First-principles data

We ran r2SCAN with HSE06 band edges on a-Al2O3 covered by crystalline Ta3Al, with 4.5 interfacial O atoms per nm² (remark: a learned potential made the glass; doubtful) and found that its hole barrier is 4.59 eV.
We ran r2SCAN+rVV10 on CuC4ONH7Cl in C2/m and found that its field gradient Vzz (N) is -7.32 ×10²¹ V/m², its field gradient's asymmetry (N) is 0.03, its quadrupole coupling size (N) is 3.62 MHz, its highest NQR line (N) is 2.74 MHz, its field gradient Vzz (Cu) is -3.86 ×10²¹ V/m² and its field gradient's asymmetry (Cu) is 0.29.
We ran r2SCAN+rVV10 on Cu2PdTe6 in P-31m and found that its plasma frequency is 5.61 eV, its rms Fermi velocity is 7.75 ×10⁵ m/s, its resistivity times mean free path is 13.1 ×10⁻¹⁶ Ω m², its lowest plasma frequency is 5.39 eV, its highest plasma frequency is 6.02 eV and its resistivity times mean free path along best axis is 11.8 ×10⁻¹⁶ Ω m².
When Ca6Pt2N in P2_1/c is calculated with r²SCAN, the plasma frequency is 2.01 eV, the rms Fermi velocity is 2.98 ×10⁵ m/s, the resistivity times mean free path is 39.1 ×10⁻¹⁶ Ω m², the lowest plasma frequency is 1.75 eV, the highest plasma frequency is 2.42 eV and the resistivity times mean free path along best axis is 29.4 ×10⁻¹⁶ Ω m².